Simulation summary

With r2SCAN meta-GGA, we obtain for tetragonal NpNiGa$_{5}$ (P4/mmm) a net spin moment of 0.00 Bohr magnetons per atom.
With HSE06 hybrid DFT, we obtain for monoclinic K$_{2}$PaNpTe$_{4}$ (P2/m) a calculated single-spin-channel band gap of 2.31 eV.
With DFT-LDA, we obtain for cubic TaV$_{4}$W (F$\bar{4}$3m) a calculated energy band gap of 0.00 eV.
Calculations on tetragonal NH$_{4}$AlF$_{4}$ (P4$_{2}$/mbc) with r2SCAN+rVV10 yield a ratio of bulk to shear moduli (K/G) of 1.64, a compressional wave velocity of 6.61 km s⁻¹, a transverse elastic wave velocity v$_{t}$ of 3.83 km s⁻¹, an average elastic wave velocity v$_{m}$ of 4.26 km s⁻¹, a Debye temperature of 635 K and a glass limit of κ$_{lat}$ of 2.0 W/(m K).
Calculations on rhombohedral GeTa$_{2}$Te$_{6}$ (R$\bar{3}$m) with r2SCAN+rVV10 yield an E$_{f}$ of -0.23 eV per atom.
Calculations on monoclinic C$_{10}$H$_{8}$Cl$_{2}$HgN$_{2}$S$_{2}$ (C2/c) with r2SCAN+rVV10 yield an electron band mass of 6.50 m_0.
With r2SCAN meta-GGA, we obtain for tetragonal Ca$_{2}$FeNi$_{3}$As$_{4}$ (P$\bar{4}$m2) a Ca 3d partial density of states at the Fermi level per eV per Ca atom of 0.18, a Fe 3d partial density of states at the Fermi level per eV per Fe atom of 1.06, a Ni 3d partial density of states at the Fermi level per eV per Ni atom of 0.61, an As 4s partial density of states at the Fermi level per eV per As atom of 0.037 and an As 4p partial density of states at the Fermi level per eV per As atom of 0.28.
With r2SCAN+rVV10, we obtain for orthorhombic CuAsSe$_{2}$ (Pnma) a b-axis hole mass m$_{h}$,b of 0.29 m_0, a m*$_{h}$,a of 1.3 m_0 and an effective mass of holes in the c direction of 1.7 m_0.
With r2SCAN with HSE06 band edges, we obtain for Al on Ca's site in CaAl4S7 (Pmn21) a (0/+1) thermodynamic transition level above the valence band edge of 2.15 eV, a (0/+1) thermodynamic transition level below the conduction band edge of 2.37 eV, a (−1/0) thermodynamic transition level above the valence band edge of 3.16 eV and a (−1/0) thermodynamic transition level below the conduction band edge of 1.36 eV.
Calculations on monoclinic ScAu$_{6}$In (C2/m) with r2SCAN meta-GGA yield a n(In 5p) per atom summed over filled states of 2.5 and a centre of gravity of the occupied In 5p states with respect to the Fermi energy of -4.10 eV.
With HSE06 hybrid DFT, we obtain for the (112) surface of tetragonal CuO (P4$_{2}$/mmc) (CuO termination above CuO, from the bulk band edges) a surface EA of 3.11 eV.
Calculations on tetragonal La$_{2}$Ir$_{4}$SnGe$_{3}$ (P$\bar{4}$m2) with r2SCAN meta-GGA yield a ρλ along the worst axis of 41.7 ×10⁻¹⁶ Ω m².
With G0W0 from r2SCAN, before the exciton, we obtain for tetradymite-type Sb$_{2}$Te$_{2}$Se a one-shot GW bandgap before subtracting the exciton binding energy of 0.38 eV.
With r2SCAN meta-GGA, we obtain for the (11$\bar{1}$) surface of monoclinic KSi$_{2}$P$_{3}$ (C2/c) (Si termination above 2 P and 2 P) a filled surface-state level above E$_{v}$ of 1.13 eV and a directionally averaged tensile surface stress of 0.7 N/m.
Calculations on rhombohedral Bi$_{2}$SeS$_{2}$ (R$\bar{3}$m) with r2SCAN+rVV10 yield a bulk modulus B$_{0}$ of 35 GPa.
Calculations on orthorhombic Zn$_{3}$S$_{2}$Se (Immm) with DFT-LDA yield a calculated energy band gap of 0.00 eV.
With SevenNet-0 (machine-learned potential), we obtain for ZnBi2SnO6 (R3) a lowest optical-branch frequency at the BZ center (negative for an imaginary mode) of 80.33 cm⁻¹.
With the study of a defect in HSE06 (with r2SCAN+rVV10's lattice and size correction), we obtain for a H interstitial defect ($\mathrm{H_{i}}$) in monoclinic Cu$_{2}$HgSiTe$_{3}$Se (Cm) a HSE06 defect acceptor level above the VBM of 0.50 eV and a formation energy of interstitial H⁺ at the valence band maximum (HSE06, relative to H$_{2}$ gas) of 1.27 eV.
Calculations on V12Sn3Ge (Pmmm) with r2SCAN meta-GGA yield a cohesive energy of the solid of 4.53 eV per atom, a mass density of 7.25 g/cm^3 and a formation energy with SOC of -0.174 eV per atom.
Calculations on monoclinic YbBiO$_{4}$ (P2/c) with r2SCAN meta-GGA yield a n(Yb 5d) per atom summed over filled states of 1.1, a centroid of the occupied Yb 5d PDOS (E$_{VBM}$ = 0) of -3.03 eV, a n(Yb 4f) per atom summed over filled states of 13, a centroid of the occupied Yb 4f PDOS (E$_{VBM}$ = 0) of -1.29 eV, a n(Bi 6s) per atom summed over filled states of 1.0 and a centroid of the occupied Bi 6s PDOS (E$_{VBM}$ = 0) of -8.90 eV.
Calculations on a vacancy–H defect pair ($\mathrm{V_{O}}$–$\mathrm{H_{i}}$) in monoclinic InGaZnO$_{4}$ (P2/m) (ordered alloy phase) with PBE0 (remark: v_O–H_i(+3) may not be converged) yield a binding energy of the complex (energy cost of separating the pair) for $\mathrm{V_{O}}$ (q = +2) + $\mathrm{H_{i}}$ (q = +1) → ($\mathrm{V_{O}}$–$\mathrm{H_{i}}$) (q = +3) of -0.32 eV.
Calculations on half-Heusler HfIrSb (F$\bar{4}$3m) with r2SCAN meta-GGA yield a Hf RMS displacement per axis at 0 K of 0.028 Å, an Ir RMS displacement per axis at 0 K of 0.027 Å and a Sb RMS displacement per axis at 0 K of 0.031 Å.
With r2SCAN meta-GGA, we obtain for orthorhombic PtSn$_{2}$ (Pnnm) a ρλ along the worst axis of 12.4 ×10⁻¹⁶ Ω m².
With r2SCAN meta-GGA, we obtain for orthorhombic CeEuB$_{8}$ (Cmmm) a net spin moment of 0.00 Bohr magnetons per atom.
With r2SCAN+rVV10, we obtain for a neutral Sn vacancy (VSn) in rhombohedral SnSb$_{2}$Te$_{4}$ (R$\bar{3}$m) (Sn-rich chemical potentials) a formation energy without structural relaxation of 0.52 eV and a total magnetic moment change ΔM of 0.0 μB.
With r2SCAN+DMFT at 600 K with a fixed double counting, paramagnetic, we obtain for rhombohedral Fe$_{3}$Ga$_{2}$ (R$\bar{3}$m) a DMFT-calculated electronic gap of the paramagnet of 0.0 eV, a largest equal-time local moment along one axis in DMFT of 2.17 μB and a DMFT long-time local moment along one axis in the paramagnetic state, maximum over sites of 1.40 μB.
With r2SCAN+rVV10, we obtain for La3Te4 (I-43d) a centre of gravity of the occupied Te 5p states with respect to the Fermi energy of -3.86 eV.
Calculations on monoclinic CsTlAs (C2/m) with r2SCAN+rVV10 yield an electric field gradient V$_{zz}$ at Cs of 4.88 ×10²¹ V/m², a (V$_{xx}$ − V$_{yy}$)/V$_{zz}$ at the Cs site of 0.09, a Cs quadrupolar coupling constant C$_{Q}$ (absolute value) of 0.405 MHz, a highest ν$_{NQR}$(Cs) of 0.087 MHz, an electric field gradient V$_{zz}$ at Tl of 23.2 ×10²¹ V/m² and a (V$_{xx}$ − V$_{yy}$)/V$_{zz}$ at the Tl site of 0.43.
Calculations on cubic TiRh$_{6}$Ir (Fm$\bar{3}$m) with r2SCAN meta-GGA yield an interband contribution to ε$_{2}$ at 0.5 eV of 132, an interband contribution to ε$_{2}$ at 0.75 eV of 87, an interband contribution to ε$_{2}$ at 1 eV of 66, an interband contribution to ε$_{2}$ at 1.25 eV of 62, an interband contribution to ε$_{2}$ at 1.5 eV of 53 and an interband contribution to ε$_{2}$ at 2 eV of 33.
Calculations on tetragonal CdZn$_{3}$O$_{4}$ (P$\bar{4}$m2) with BLYP yield an average volume per atom of 13.7 Å³ per atom.
Calculations on holes in CsNdS2 (R-3m) with r2SCAN + SOC yield a thermoelectric power at 600 K and a carrier density of 1e+18 cm⁻³ of 699 μV K⁻¹, a thermoelectric power at 600 K and a carrier density of 1e+19 cm⁻³ of 501 μV K⁻¹, a thermoelectric power at 600 K and a carrier density of 1e+20 cm⁻³ of 313 μV K⁻¹ and a thermoelectric power at 600 K and a carrier density of 1e+21 cm⁻³ of 164 μV K⁻¹.
Calculations on trigonal RbLiHgF$_{6}$ (P312) with r2SCAN meta-GGA yield a hole effective density of states (Nv) at room temperature of 1.8e+21 cm⁻³, an energy offset ΔE to the next same-spin valence band of 0.00 eV and an E$_{VBM}$ − E$_{VBM}$(opposite spin) of 0.69 eV.